formula; symmetry; theory; result
Zr6BSb2; No. 189; PET-OMat-S (machine-learned potential); "unit cell volume (Z = 1) 186.4 Å³; volume per atom 20.71 Å³"
luzonite-type InGa3P4; No. 215; WC; "unit cell volume 171.9 Å³; number of formula units Z 1"